At the r2SCAN+rVV10 level, non-crystalline Hf$_{0.45}$Al$_{0.26}$Nb$_{0.23}$Si$_{0.06}$O$_{1.985}$ (remark: a learned potential made the glass) shows a mass density ρ$_{m}$ of 6.403 g/cm3, a modulus of elasticity of 130.721 GPa, a mean number of nearest neighbours around a cation of 5.645, a mean nearest-neighbour bond distance of 1.992 Å and an energy of formation ΔE$_{f}$ of -3.331 eV per atom.
At the PBEsol level, Zr$_{3}$Pb$_{3}$C$_{4}$Ge$_{2}$ [#25] shows a mass per unit volume of 7.339 g/cm3, an average nearest-neighbor distance of 2.330 Å, a lattice parameter a of 3.645 Å, a unit cell dimension b of 3.655 Å, a length of lattice vector c of 18.49 Å and an average first-shell bond length around the Zr site of 2.372 Å.
According to r2SCAN+U, FeTiTaO$_{6}$ [#43] has a mass per unit volume of 5.82 g/cm3 and a formation energy ΔE$_{cp}$ relative to the most competing phases of 16 meV atom⁻¹.
According to r2SCAN+rVV10, non-crystalline In$_{0.13}$Ge$_{0.22}$Se$_{0.65}$ (remark: a learned potential made the glass) has a dens. of 4.65 g/cm3.
According to r²SCAN, ordered MgTe$_{0.8}$S$_{0.2}$ [#71] has a mass per unit volume of 4.49 g/cm3, a formation energy ΔE$_{cp}$ relative to the most competing phases of 106 meV atom⁻¹ and a cohesive energy per atom of 3.14 eV per atom.
At the r²SCAN level, TaW [#65] shows a mass per unit volume of 18.05 g/cm3, a formation energy ΔE$_{cp}$ relative to the most competing phases of 46 meV atom⁻¹, a cohesive energy per atom of 8.02 eV per atom and a DOS at the Fermi level of 0.76 per eV per atom.
According to r²SCAN, Ba$_{3}$Ir$_{2}$O$_{9}$ [#167] has a mass per unit volume of 7.65 g/cm3, a formation energy ΔE$_{cp}$ relative to the most competing phases of -27 meV atom⁻¹ and a cohesive energy per atom of 5.19 eV per atom.
According to r2SCAN+rVV10, K$_{2}$Ba$_{3}$F$_{8}$ [#164] has a mass per unit volume of 4.03 g/cm3, a formation energy ΔE$_{cp}$ relative to the most competing phases of 44 meV atom⁻¹ and a cohesive energy per atom of 4.99 eV per atom.
According to r²SCAN, AgGa$_{2}$Ge$_{2}$As$_{5}$ [#5] has a mass per unit volume of 5.45 g/cm3, a formation energy ΔE$_{cp}$ relative to the most competing phases of 50 meV atom⁻¹, a cohesive energy per atom of 3.23 eV per atom and a DOS at the Fermi level of 0.00 per eV per atom.
At the r2SCAN+U level, Mg$_{13}$Mn$_{17}$O$_{48}$ [#2] shows a mass per unit volume of 4.04 g/cm3 and a formation energy ΔE$_{cp}$ relative to the most competing phases of 154 meV atom⁻¹.
According to r²SCAN, a-Co$_{0.72}$Ta$_{0.12}$Fe$_{0.05}$B$_{0.11}$ (remark: a learned potential made the glass) has a dens. of 10.2 g/cm3.
At the r2SCAN+U level, WSi2O6 [C2/c] shows a mass per unit volume of 5.02 g/cm3 and a formation energy ΔE$_{cp}$ relative to the most competing phases of 84 meV atom⁻¹.
At the r2SCAN+D4 level, Bi$_{4}$As$_{4}$O$_{11}$S [#7] shows a mass per unit volume of 6.99 g/cm3 and a formation energy ΔE$_{cp}$ relative to the most competing phases of 19 meV atom⁻¹.
Experiment gives GeS2 (orthorhombic, Fdd2) a density of 3.01 g/cm³. According to r²SCAN, germanium disulfide [#14] has a mass per unit volume of 3.086 g/cm3, an average nearest-neighbor distance of 2.230 Å, a lattice parameter a of 7.647 Å, a unit cell dimension b of 7.947 Å, a length of lattice vector c of 14.92 Å and an interaxial angle β in the conventional cell of 103.1 deg.
At the r²SCAN level, PtAgCuAl5 [P3m1] shows a mass per unit volume of 6.628 g/cm3, an average nearest-neighbor distance of 2.543 Å, a lattice parameter a of 4.298 Å, a length of lattice vector c of 7.853 Å and an average of the 11 shortest interatomic distances from the Pt site of 2.695 Å.
At the r²SCAN level, Ba$_{2}$Fe$_{2}$N$_{3}$ [#64] shows a mass per unit volume of 5.57 g/cm3.
At the r²SCAN level, Sr$_{2}$Lu$_{2}$O$_{5}$ [#62] shows a mass per unit volume of 6.86 g/cm3, a formation energy ΔE$_{cp}$ relative to the most competing phases of 85 meV atom⁻¹ and a cohesive energy per atom of 6.34 eV per atom.
According to r2SCAN+rVV10, Tl$_{5}$Cd$_{2}$Te$_{5}$ [#12] has a mass per unit volume of 7.69 g/cm3, a formation energy ΔE$_{cp}$ relative to the most competing phases of 44 meV atom⁻¹, a cohesive energy per atom of 2.60 eV per atom and a DOS at the Fermi level of 0.22 per eV per atom.
When CaMn2O4 (marokite, Pbcm) is measured, the density is 4.64 g/cm³ (measured specific gravity). At the r2SCAN+U level, CaMn$_{2}$O$_{4}$ [#70] shows a mass per unit volume of 4.30 g/cm3 and a formation energy ΔE$_{cp}$ relative to the most competing phases of 50 meV atom⁻¹.
According to r2SCAN+rVV10, Tl2Re3S6 [C2/c] has a mass per unit volume of 8.14 g/cm3, a formation energy ΔE$_{cp}$ relative to the most competing phases of -34 meV atom⁻¹ and a cohesive energy per atom of 4.91 eV per atom.
At the r²SCAN level, InSn$_{2}$Te$_{2}$Se [#44] shows a mass per unit volume of 6.24 g/cm3, a cohesive energy per atom of 2.98 eV per atom and a DOS at the Fermi level of 0.342 per eV per atom.
At the r²SCAN level, a-Mo$_{0.68}$Ta$_{0.26}$Si$_{0.06}$ (remark: a learned potential made the glass; some cells are partly ordered) shows a dens. of 11.5 g/cm3.
According to r²SCAN, Zr$_{30}$RuSn$_{18}$Si$_{5}$ [#166] has a mass per unit volume of 7.38 g/cm3, a formation energy ΔE$_{cp}$ relative to the most competing phases of 6 meV atom⁻¹, a cohesive energy per atom of 5.55 eV per atom and a DOS at the Fermi level of 0.54 per eV per atom.
According to r2SCAN+rVV10, non-crystalline In$_{0.09}$As$_{0.4}$Se$_{0.51}$ (remark: a learned potential made the glass) has a mass density ρ$_{m}$ of 4.761 g/cm3, a modulus of elasticity of 21.630 GPa, a mean coordination number ⟨r⟩ of 2.733, a mean nearest-neighbour bond distance of 2.506 Å and an energy of formation ΔE$_{f}$ of -0.130 eV per atom.
In experiments on CaTe (B1, Fm-3m), the density is 4.33 g/cm³. In experiments on CaTe (Fm-3m), the cohesive energy is 662 kJ/mol (heats of formation). According to r2SCAN+rVV10, CaTe [Pm-3m] has a mass per unit volume of 4.70 g/cm3, a formation energy ΔE$_{cp}$ relative to the most competing phases of 348 meV atom⁻¹ and a cohesive energy per atom of 3.94 eV per atom.
According to HSEsol, Cs$_{4}$PrSc$_{3}$P$_{8}$S$_{28}$ [#5] has a mass per unit volume of 2.76 g/cm3 and a formation energy ΔE$_{cp}$ relative to the most competing phases of 15 meV atom⁻¹.
According to r²SCAN, MgGa$_{2}$GeO$_{6}$ [#15] has a mass per unit volume of 5.23 g/cm3 and a cohesive energy per atom of 5.01 eV per atom.
According to r²SCAN, a-Fe$_{0.57}$Ta$_{0.2}$B$_{0.23}$ (remark: a learned potential made the glass) has a dens. of 10.2 g/cm3.
According to r²SCAN, TiTaMn4 [F-43m] has a mass per unit volume of 9.14 g/cm3, a cohesive energy per atom of 4.33 eV per atom and a DOS at the Fermi level of 0.88 per eV per atom.
At the r2SCAN+rVV10 level, non-crystalline Ge$_{0.24}$Te$_{0.4}$Se$_{0.36}$ (remark: a learned potential made the glass) shows a dens. of 4.86 g/cm3.
At the r²SCAN level, Sc$_{2}$Ru$_{5}$InB$_{2}$ [#127] (remark: elastically unstable) shows a mass per unit volume of 8.80 g/cm3.
At the r²SCAN level, RbSbTe$_{2}$ [#166] shows a mass per unit volume of 5.086 g/cm3, an average nearest-neighbor distance of 3.250 Å, a lattice parameter a of 4.509 Å, a length of lattice vector c of 25.73 Å and an average of the 6 shortest interatomic distances from the Sb site of 3.110 Å.